{"formula": "MnBiLi2S4", "sg": "P2/m", "xc": "r2SCAN", "site moments (Mn) [μB]": 3.93}
{"formula": "NaEu(SeO4)2", "sg": "P-1", "xc": "r2SCAN", "site moments (Eu) [μB]": 5.99}
{"formula": "C12H24MnN10O10", "sg": "P-1", "xc": "r2SCAN+rVV10", "site moments (Mn) [μB]": 4.25}
{"formula": "La5MnPb3", "sg": "Pbcm", "xc": "r2SCAN", "site moments (Mn) [μB]": 4.35}
{"formula": "EuNa2IO6", "sg": "P21/c", "xc": "r2SCAN", "site moments (Eu) [μB]": 5.93}
{"formula": "GaSr4P", "sg": "Cmmm", "xc": "r2SCAN", "site moments (Ga) [μB]": -0.12, "site moments (P) [μB]": 0.03}
{"formula": "MnPd3Pt4", "sg": "I4/mmm", "xc": "r2SCAN", "site moments (Mn) [μB]": 4.09, "site moments (Pt) [μB]": 0.26}
{"formula": "Pa3AcCs4O12", "sg": "Im-3m", "xc": "r2SCAN", "site moments (Ac) [μB]": 0.03}
{"formula": "MnCaF4", "sg": "C2/c", "xc": "r2SCAN+U", "site moments (Mn) [μB]": 4.20}
{"formula": "ZnPd15Fe4", "sg": "P4/mmm", "xc": "r2SCAN", "site moments (Zn) [μB]": -0.03}
{"formula": "GaPt4Ni", "sg": "Cmmm", "xc": "r2SCAN", "site moments (Ni) [μB]": 0.94}
{"formula": "EuNiB3O7", "sg": "Cmme", "xc": "r2SCAN+U", "site moments (Eu) [μB]": 6.21, "site moments (Ni) [μB]": 1.58}
{"formula": "Na2CuMgF6", "sg": "P21/c", "xc": "r2SCAN", "site moments (Cu) [μB]": 0.79}
{"formula": "YbEuH2Br2", "sg": "P4mm", "xc": "r2SCAN", "site moments (Eu) [μB]": 6.69}
{"formula": "C12H16Cl2CuN8", "sg": "C2/c", "xc": "r2SCAN+rVV10", "site moments (Cu) [μB]": 0.67}
{"formula": "Nb2FeMg2O8", "sg": "C2/c", "xc": "r2SCAN+U", "site moments (Fe) [μB]": 3.43}
{"formula": "GdKFr2At6", "sg": "Fm-3m", "xc": "r2SCAN+rVV10", "site moments (Gd) [μB]": 7.01}
{"formula": "PtPd6Fe2", "sg": "P21/c", "xc": "r2SCAN", "site moments (Fe) [μB]": 3.48, "site moments (Pt) [μB]": 0.32}
{"formula": "PtFe4Cr", "sg": "F-43m", "xc": "r2SCAN", "site moments (Cr) [μB]": -3.45, "site moments (Fe) [μB]": 2.73, "site moments (Pt) [μB]": 0.34}
{"formula": "Fe2Ce2O3S2", "sg": "I4/mmm", "xc": "r2SCAN", "site moments (Ce) [μB]": -0.77, "site moments (Fe) [μB]": 3.20, "site moments (S) [μB]": 0.16}
{"formula": "Fe6MnV", "sg": "Pm-3", "xc": "r2SCAN", "site moments (V) [μB]": -1.53, "site moments (Mn) [μB]": -3.05, "site moments (Fe) [μB]": 2.73}
{"formula": "CuPtNi4", "sg": "Cmmm", "xc": "r2SCAN", "site moments (Pt) [μB]": 0.22, "site moments (Cu) [μB]": 0.03}
{"formula": "RhAcAsN", "sg": "P4/nmm", "xc": "r2SCAN", "site moments (Rh) [μB]": 0.20}
{"formula": "CeLiNa2Cl6", "sg": "P21/c", "xc": "r2SCAN+U", "site moments (Ce) [μB]": 0.99}
{"formula": "Rh4NiLa2P3", "sg": "P-4m2", "xc": "r2SCAN", "site moments (Ni) [μB]": 0.61}
{"formula": "MnBO3", "sg": "C2/c", "xc": "r2SCAN+U", "site moments (Mn) [μB]": 3.41}
{"formula": "Co6Mn5Ge", "sg": "Immm", "xc": "r2SCAN", "site moments (Ge) [μB]": -0.08}
{"formula": "Ni4MnZr", "sg": "F-43m", "xc": "r2SCAN", "site moments (Zr) [μB]": -0.13, "site moments (Mn) [μB]": 3.98, "site moments (Ni) [μB]": 0.38}
{"formula": "UGa2SrBr8", "sg": "P2/m", "xc": "r2SCAN+U", "site moments (U) [μB]": 1.97}
{"formula": "FeNi2BiO6", "sg": "R3", "xc": "r2SCAN+U", "site moments (Fe) [μB]": 3.96}
{"formula": "Zn2NiNb", "sg": "I4/mmm", "xc": "r2SCAN", "site moments (Nb) [μB]": 0.12, "site moments (Ni) [μB]": 0.52}
{"formula": "NiMn2Fe3P6O24", "sg": "P1", "xc": "r2SCAN+U", "site moments (Ni) [μB]": 1.32}